DFT results

| formula | symmetry | method | remark | result |
|---|---|---|---|---|
| Ni11Ge3Si3 | P-62m | DFT-r2SCAN | - | total magnetic moment 0.00 μB/formula unit |
| CaLaSi | Pnma, No. 62 | DFT-r2SCAN | - | total spin moment 1.0 μB per formula unit |
| InAlNbTe5 | P2, No. 3 | r2SCAN+rVV10 | the magnetic order is undecided | total magnetic moment 1.00 μB/formula unit |
| LaCuF6 | R-3m | DFT-r2SCAN | - | total magnetic moment 0.00 μB per formula unit |
| Co4Rh | I4/m, No. 87 | LAK | - | magnetic moment 8.66 μB/formula unit |
| BiSb(BO3)2 | P1, No. 1 | DFT-r2SCAN | - | magnetic moment 0.00 μB/formula unit |
| Sc3AlC2OF2 | P63mc | DFT-r2SCAN | - | total magnetic moment 0.00 μB/formula unit |
| Hf2CoAl8 | P4/mmm, No. 123 | DFT-r2SCAN | - | total spin moment 0.00 μB per formula unit |
| Hf3Ta2Ge3C | P63/mcm | DFT-r2SCAN | - | total spin moment 0.00 μB/formula unit |
| Li2Tl2PuS4 | C2/m, No. 12 | DFT-r2SCAN | - | total magnetic moment 4.00 μB per formula unit |
| MoPtS3Se | Pm, No. 6 | DFT-PBEsol | - | total magnetic moment 0.00 μB per formula unit |
| BaVBr6 | R-3 | DFT-HSE06 | another spin order may be lower | total spin moment 1.00 μB per formula unit |
| WMoCo3Al3 | Pmm2 | DFT (LDA) | another spin order may be lower | magnetic moment per formula unit 1.64 μB |
| TaSe | R-3m, No. 166 | r2SCAN+rVV10 | - | magnetic moment per formula unit 0.00 μB |
| InGa2Ge3 | Imm2 | DFT-r2SCAN | - | magnetic moment per formula unit 0.00 μB |
| La8CoRhPt2 | P2/m | DFT-r2SCAN | - | M_tot per f.u. 0.00 Bohr magnetons |